Q: What does HSE06 with spin–orbit coupling give for electrons in Al2SiS [I-42d]?
A: The peak relaxation-time-normalized power factor at 300 K with S at least 100 μV K⁻¹ in absolute value is 4.8 ×10¹⁰ W/(m K² s) and the peak relaxation-time-normalized power factor at 600 K with S at least 100 μV K⁻¹ in absolute value is 18 ×10¹⁰ W/(m K² s).

Task: estimate the r2SCAN+rVV10 result for TiOF2 [C222_1, no. 20].
Answer: EFG V_zz (Ti) -3.94 ×10²¹ V/m², EFG asymmetry parameter η at the Ti site 0.51, unsigned quadrupole coupling constant (QCC) of Ti 23.5 MHz and maximum titanium nuclear quadrupole resonance (NQR) frequency 4.91 MHz

Task: estimate the r2SCAN result for ZnSnAsP [Cc, no. 9].
Answer: ε(0) 14.2

Task: estimate the r2SCAN+rVV10 result for AuSn2GeTe4 [P2/m].
Answer: mean Au Bader volume 23.9 Å^3, mean Sn Bader volume 24.3 Å^3, mean Ge Bader volume 20.0 Å^3 and mean Te Bader volume 32.1 Å^3

Q: What does r2SCAN give for La2Sc2O5 [Imma]?
A: The enthalpy of formation is -3.46 eV atom⁻¹.

Q: What does r2SCAN give for La3IrPd2 [Cmmm, no. 65]?
A: The plasma frequency ω_p is 3.86 eV, the root-mean-square Fermi velocity is 5.01 ×10⁵ m/s, the product of resistivity and mean free path is 17.5 ×10⁻¹⁶ Ω m², the smallest intraband plasma frequency is 3.57 eV, the max. plasma freq. is 4.15 eV and the ρλ along the most favorable axis is 16.2 ×10⁻¹⁶ Ω m².

Task: estimate the HSE06 result for a neutral oxygen-site vacancy (VO) in Pb5Zr2Ti3O15 [Pmm2, no. 25].
Answer: net moment change per monovacancy (ΔM_vac) 0.00 μ_B

Q: What does r2SCAN with HSE06 band edges give for V on Sc's site in ScGa7N8 [Cm] (remark: further charges may be stable)?
A: The 300 K emission peak width (FWHM) for capture of a VBM hole by the +1 charge state is 0.52 eV.

In the lab, SiC (6H, P63mc) shows a defect level above the valence band of 0.42 eV (for Be, acceptor, shallow Be centres at Si site) and a defect level above the valence band of 320 meV (for Be, acceptor). In the lab, SiC (phase not stated) shows a defect level above the valence band of 0.42 eV (for Be, Hall mobility, acceptor, one of two levels of double acceptor, simplified analysis, Hall measurements).
Task: estimate the HSE06 result for beryllium on the silicon site (BeSi) in 3C-SiC.
Answer: (-1/0) defect level above the top of the valence band 0.43 eV, (-1/0) defect level below the bottom of the conduction band 1.79 eV, (-2/-1) defect level above the top of the valence band 1.22 eV and (-2/-1) defect level below the bottom of the conduction band 1.00 eV

Task: estimate the r2SCAN result for Ga5NAs4 [I-4, no. 82].
Answer: lowest q = 0 optical phonon frequency ν_opt (minus sign if imaginary) 97.67 1/cm

Task: estimate the r2SCAN+U result for Rb3Mn2Cl4F3 [Imm2, no. 44].
Answer: EFG V_zz (Mn) 3.32 ×10²¹ V/m², EFG asymmetry parameter η at the Mn site 0.98, unsigned quadrupole coupling constant (QCC) of Mn 26.5 MHz and maximum manganese nuclear quadrupole resonance (NQR) frequency 7.02 MHz

Q: What does r2SCAN+rVV10 give for C16H12N6O6 [P2_1/c, no. 14]?
A: The hole mass along the a-axis is 1.3 m_0 and the hole effective mass along the b axis is 7.5 m_0.

Task: estimate the r2SCAN+rVV10 result for K2NaSnAs2 [Ibam, no. 72].
Answer: wavelength of the dip in reflectivity 540 nm and reflectance at the dip minimum 25 %

Q: What does r2SCAN give for Ag3Bi3SnS8 [R-3m, no. 166]?
A: The Ag-projected ⟨ω_ph⟩ is 65 1/cm, the Bi-projected ⟨ω_ph⟩ is 74 1/cm, the Sn-projected ⟨ω_ph⟩ is 129 1/cm and the S-projected ⟨ω_ph⟩ is 194 1/cm.

Q: What does r2SCAN with spin–orbit coupling give for K2CaCuCl5 [Cmc2_1, no. 36]?
A: The r2SCAN+SOC band gap is 2.71 eV.

Task: estimate the BLYP result for monazite LaPO4.
Answer: elastic constant C33 134 GPa, elastic constant C44 41.7 GPa and elastic constant C66 41.8 GPa